Simulation summary

Within PBEsol+DMFT, AuSnCo₆In₄ (P3m1) is found to have a max. long-lived d moment (PM state) of 1.785 Bohr magnetons and a largest instantaneous d-shell magnetic moment of 1.946 Bohr magnetons. Within DFT-PBEsol, Li2NaTaS4 (P-42m) (+1.5% biaxial strain in the (001) plane) is found to have a lowest optical phonon frequency at Γ (imaginary shown as negative) of 62.04 cm⁻¹, a one-third of the trace of the high-frequency dielectric tensor of 2.708, a mean long-wavelength refractive index of 1.646 and a ne − no of -0.095. Y₈AsP₃Te₄ (R3̄m) was studied in r²SCAN+rVV10, where its E_f equals -1.81 eV atom⁻¹. amorphous Zr67W21Si12 was studied in DFT-r2SCAN (remark: a learned potential made the glass), where its mass density (ρ) equals 8.34 g/cm³. Within SevenNet-l3i5 (machine-learned potential), MgIn₂HfO₆ (R3) is found to have an E_f of -2.35 eV atom⁻¹. Within DFT-r2SCAN, Cu2ZnAl2 (Pmmn) (remark: metallic, and in good metals electrons carry most of the heat) is found to have a Pugh's ratio B/G of 1.87, a P-wave velocity VP of 5.87 km s⁻¹, a transverse sound velocity of 3.28 km s⁻¹, an average acoustic velocity of 3.65 km s⁻¹, a Debye temperature θD of 447 K and a minimal lattice thermal conductivity (k_min) of 1.2 W/(m K). Within DFT-r2SCAN, Sc₄Ni₂PdAg (R3̄m) is found to have an Im ε_inter at ħω = 0.5 eV of 42, an Im ε_inter at ħω = 0.75 eV of 16, an Im ε_inter at ħω = 1 eV of 8.5, an Im ε_inter at ħω = 1.25 eV of 7.6, an Im ε_inter at ħω = 1.5 eV of 7.7 and an Im ε_inter at ħω = 2 eV of 8.9. KAcCuO3 (C2/m) was studied in DFT-r2SCAN, where its energy above the convex hull equals 9 meV atom⁻¹, its E_coh equals 4.96 eV atom⁻¹, its calculated density equals 6.41 g/cm³ and its formation enthalpy with spin-orbit coupling equals -2.159 eV atom⁻¹.